Simulation summary

According to r²SCAN, Pd20ZnCd3 (I4/mmm) has a cell volume of 739.7 Å³ and a number of formula units Z of 2.

According to HISS, intermetallic Pd$_{6}$AgAu$_{3}$Sn$_{2}$ (Cm) has a cell volume of 397.2 Å³, a number of formula units Z of 2 and a volume per atom of 16.55 Å³.

At the PET-OMat-S (machine-learned potential) level, the niobium vanadium nitride Nb$_{2}$VN$_{3}$ (P-6m2) shows a cell volume of 123.9 Å³, a number of atoms in the cell of 12 and a volume per atom of 10.33 Å³.

According to RPBE, the nickel silicide NiSi$_{2}$ (Fm-3m) has a cell volume (Z = 4) of 165.0 Å³.

At the r²SCAN level, intermetallic HfAuCoZn (F-43m) (remark: not the ground state) shows a cell volume (16 atoms) of 253.7 Å³.

At the r²SCAN+rVV10 level, the gadolinium zinc indium selenide GdZnInSe$_{3}$ (Cmcm) shows a cell volume (Z = 4) of 636.5 Å³.

At the PBEsol level, Y2Zr2S7 (C2/m) shows a cell volume of 606.8 Å³, a number of formula units Z of 2 and a volume per atom of 27.58 Å³.

According to r²SCAN, intermetallic Nb$_{2}$W$_{3}$Mo$_{2}$ (I4/mmm) has a cell volume (14 atoms) of 229.0 Å³ and a volume per atom of 16.36 Å³.

According to OFR2, intermetallic Bi$_{2}$Ir (Fm-3m) has a cell volume (Z = 4) of 294.7 Å³ and a volume per atom of 24.56 Å³.

According to r²SCAN+rVV10, Ba$_{7}$LaCoFe$_{3}$S$_{16}$ (Pm) has a cell volume (28 atoms) of 702.5 Å³.

According to r²SCAN+SOC, the palladium selenide Pd$_{3}$Se (Cmcm) has a cell volume of 266.5 Å³ and a number of formula units Z of 4.

At the r²SCAN level, NbRhCo4 (F-43m) shows a cell volume of 297.2 Å³ and a number of formula units Z of 4.

At the PBEsol level, TiNiSi-type LaPtSn shows a cell volume (12 atoms) of 280.3 Å³.

At the MS-B86bl level, the zirconium nickel antimonide ZrNi$_{2}$Sb (P6$_{3}$/mmc) shows a cell volume (8 atoms) of 125.8 Å³.

At the r²SCAN+rVV10 level, Ba4Ge4H (Pmmn) shows a cell volume (18 atoms) of 527.6 Å³ and a volume per atom of 29.31 Å³.

At the PET-MAD-S 1.6 (machine-learned potential) level, Y$_{3}$SiN$_{4}$Br (P-43m) shows a cell volume (9 atoms) of 144.5 Å³ and a volume per atom of 16.05 Å³.